Within PBE, Fe₇Ni (#65) is found to have a unit cell volume (Z = 2) of 182.2 Å³ and a volume per atom of 11.39 Å³.
Within SevenNet-0 (machine-learned potential), α-Cr₂O₃ (remark: not the ground state) is found to have a unit cell volume (hexagonal axes, 30 atoms) of 308.6 Å³.
Ta₂RuOsP₂ (#26) was studied in r2SCAN, where its unit cell volume (12 atoms) equals 168.7 Å³ and its volume per atom equals 14.06 Å³.
Cu7Pd2Te12 (P-31m) was studied in r2SCAN+rVV10, where its unit cell volume equals 464.3 Å³ and its number of atoms in the cell equals 21.
Within PET-OMAD-S (machine-learned potential), CsSrBiBr₆ (#149) is found to have a unit cell volume of 391.2 Å³, a number of formula units Z of 1 and a volume per atom of 43.47 Å³.
Within PBEsol, Fe3CoPtNi (Amm2) is found to have a unit cell volume (12 atoms) of 139.9 Å³.
Within PET-OMat-S (machine-learned potential), ScHfCo2 (Pm-3m) is found to have a unit cell volume (Z = 4) of 249.3 Å³ and a volume per atom of 15.58 Å³.
Within r2SCAN, Li₂Ba₂Tl (#15) is found to have a unit cell volume (20 atoms) of 720.6 Å³ and a volume per atom of 36.03 Å³.
Within r2SCAN+rVV10, TeSe₄ (#9) is found to have a unit cell volume of 643.4 Å³, a number of formula units Z of 4 and a volume per atom of 32.17 Å³.
Ag₄Al₂Ga (#6) was studied in HSE06, where its unit cell volume equals 239.3 Å³, its number of formula units Z equals 2 and its volume per atom equals 17.10 Å³.
Rb2SiO3 (Cmcm) was studied in r2SCAN, where its unit cell volume (Z = 4) equals 440.9 Å³.
Within HSE06, Co₃TlAl₂ (#123) is found to have a unit cell volume of 75.89 Å³ and a number of formula units Z of 1.
Within r2SCAN, TlCdO(PO₄) (#15) is found to have a unit cell volume of 421.8 Å³ and a number of atoms in the cell of 32.
Mo (#229) was studied in PBEsol, where its unit cell volume (2 atoms) equals 30.86 Å³ and its volume per atom equals 15.43 Å³.
Nb4WIr5 (P4/mmm) was studied in r2SCAN, where its unit cell volume equals 156.4 Å³ and its number of atoms in the cell equals 10.
Within PBEsol, Ba₃Mg₃Pd₃ZnCd₂ (#8) is found to have a unit cell volume (Z = 2) of 640.6 Å³.
La2MnAlO6 (P4/mmm) was studied in MACE-MPA-0 (machine-learned potential), where its unit cell volume (10 atoms) equals 116.9 Å³.
Within OFR2, ZrPdCu₄ (#216) is found to have a unit cell volume (Z = 4) of 318.8 Å³.
Within r2SCAN, Ti₃Ga₅ (#63) is found to have a unit cell volume of 496.3 Å³ and a number of atoms in the cell of 32.
Within r2SCAN, Si₅C₂Ge₂Sn (#160) is found to have a unit cell volume (hexagonal axes) of 526.3 Å³, a number of atoms in the cell of 30 and a volume per atom of 17.54 Å³.
YScF₆ (#5) was studied in PBEsol, where its unit cell volume (Z = 2) equals 294.2 Å³.
Within r2SCAN, CaCuSn (#129) is found to have a unit cell volume (6 atoms) of 139.3 Å³.
Zr₂B₂N (#166) was studied in r2SCAN, where its unit cell volume (hexagonal axes, Z = 3) equals 165.4 Å³.
Within PBE, CeMg (#221) is found to have a unit cell volume (Z = 1) of 59.19 Å³.